Simulation summary

Formula	Space group	Functional	ε_1 at 633 nm	Imaginary part of the dielectric function at 633 nm
LaScAg2	No. 123	DFT-r2SCAN	-3.8	12
SrAuBi3	No. 31	r²SCAN+rVV10	-0.14	20
Y3NiAl3Ge2	No. 189	DFT-r2SCAN	5.9	17
CaMg2Pt2	No. 127	DFT-r2SCAN	-7.1	13
Sr3Pt2Au	No. 65	DFT-r2SCAN	-1.4	19
LiPdF6	No. 148	DFT-r2SCAN	2.2	1.6
CsYAuTe3	No. 63	r²SCAN+rVV10	5.2	1.4
TiRuAl	Cmcm	DFT-r2SCAN	9.6	21
Zr2CoH5	No. 130	DFT-r2SCAN	4.5	19
Pt8Cu2Sb	No. 12	DFT-r2SCAN	-11	26
Rh5Ir	No. 123	DFT-r2SCAN	-38	36
Ta2VMo6	No. 12	DFT-r2SCAN	-2.6	29